Simulation summary

[r2SCAN] alpha-quartz SiO₂, fluorine–vacancy defect pair (F_O–V_O): metastable double donor level (2+/+) above Ev = 0.37 eV
[rVV10] 1T-TaTe2 (P-3m1), sheet, 2 layers: cleavage energy = 0.48 J m-2
[r2SCAN] SiTe₂ (I4̄2d, #122): effective mass of electrons = 0.42 m_e
[r2SCAN shifted to the HSE06 gap] SrEu2(PO4)2 (R-3m): static index of refraction (electronic only) = 1.78, ε_inf = 3.18, 589 nm refractive index = 1.81, Δn (long-wavelength limit) = 0.016, birefringence Δn at 589 nm = 0.024, Abbe number Vd = 31
[r2SCAN+DMFT at 600 K with a fixed double counting] YZrFe₄ (F4̄3m, #216): magnetic-ion character at the poorer band edge in DMFT, set to 0 if gapless or if a wide band determines the gap = 0.00 %
[r2SCAN] Hf₃TiO₈ (P1̄, #2): single-axis r.m.s. amplitude of vibration of O at 0 K = 5.3 pm, single-axis r.m.s. amplitude of vibration of O at 300 K = 7.2 pm, single-axis r.m.s. amplitude of vibration of Ti at 0 K = 3.8 pm, single-axis r.m.s. amplitude of vibration of Ti at 300 K = 6.3 pm, single-axis r.m.s. amplitude of vibration of Hf at 0 K = 2.6 pm, single-axis r.m.s. amplitude of vibration of Hf at 300 K = 5.3 pm
[HSE06] Cs3VCl7 (P4/mbm): calculated minimum vertical gap between the valence and conduction bands = 1.95 eV
[HSE06] K2NaScBi2 (Ibam): calculated minimum vertical gap between the valence and conduction bands = 1.52 eV, calculated E_gap with SO coupling = 1.22 eV, calculated Eg^dir (with SOC) = 1.38 eV
[r2SCAN] GaAl₂P₃ (P3m1, #156): magnetic moment = 0.00 μB/atom
[r2SCAN] Na₂Lu₄Si₈PN₁₇ (P1, #1): magnetic moment = 0.00 μB/atom
[HSE06] Ba₂ZrTiN₄ (P4mm, #99), (001) biaxial strain, ε = +2.4% (remark: without LO-TO splitting): ω_max(Γ) = 824 cm-1
[r2SCAN] ErNb₆Sn₅ (R3̄m, #166): unscreened plasma frequency = 1.79 eV, root-mean-square Fermi velocity = 2.37 ×10⁵ m/s, bulk resistivity × electron mean free path = 42.8 ×10⁻¹⁶ Ω m², smallest intraband plasma frequency = 0.96 eV, highest plasma frequency ωp in any direction = 2.09 eV, resistivity × MFP along the best axis = 32.7 ×10⁻¹⁶ Ω m²
[r2SCAN] Mn2CuSnGe (Pmma): C11 = 181 GPa, C12 = 33.5 GPa, C13 = 38.4 GPa, C22 = 174 GPa, C23 = 41.8 GPa, C33 = 177 GPa
[r2SCAN] Sr₂ScAu₄Ga₃ (P4̄m2, #115): Sc 3d PDOS per atom integrated over occupied states = 1.8, occupied Sc 3d band centre relative to EF = -2.17 eV, Au 5d PDOS per atom integrated over occupied states = 9.6, occupied Au 5d band centre relative to EF = -5.14 eV, Ga 4s PDOS per atom integrated over occupied states = 1.5, occupied Ga 4s band centre relative to EF = -6.45 eV
[r2SCAN+U] Ru₂VO₄F₂ (Pnnm, #58): volume = 11.0 Å3/atom
[r2SCAN] Nb₂Si (I4/mcm, #140): real part of the dielectric function at 633 nm = 4.5, imaginary permittivity ε″ at 633 nm = 27
[r2SCAN shifted to the HSE06 gap] SnNb(PO₄)₃ (R3c, #161): static index of refraction (electronic only) = 1.70, ε_inf = 2.90, 589 nm refractive index = 1.74, Δn (long-wavelength limit) = 0.011, birefringence Δn at 589 nm = 0.013, Abbe number Vd = 29
[r2SCAN+rVV10] H-phase Ti₂AlN(0001)/orthorhombic Pd₇Se₄(110) stack: work of separation = 4.21 J m-2, closest atomic contact across the interface = 2.44 Å, junction contact potential = -0.40 eV
[r2SCAN] KAg2AsO4 (I-42m): E_hull = 0.0 meV per atom, crystal binding energy relative to isolated atoms = 3.75 eV per atom, density = 5.35 g/cm^3
[r2SCAN] Pr₂Ta₂O₇Cl₂ (C2/m, #12), at T = 600 K: median velocity of phonons carrying heat along the best-conducting direction = 2.6 km s⁻¹, median relaxation time of heat-carrying phonons along the highest-κ direction = 2.9 ps
[PBEsol] V₂Ni₄AlGa₅ (I4/mmm, #139): bulk modulus B = 172 GPa
[HSE06] CaGeO₃ wollastonite: calculated minimum vertical gap between the valence and conduction bands = 5.55 eV
[r2SCAN] Mg₅IrAu₂ (Pbam, #55): volume = 17.4 Å3/atom
[r2SCAN with HSE06 band edges] BiMg₂O₂(PO₄) (Pnma, #62), magnesium antisite on the bismuth site (Mg_Bi), growth conditions most conducive to defect formation: defect formation enthalpy with the Fermi energy at midgap = 1.19 eV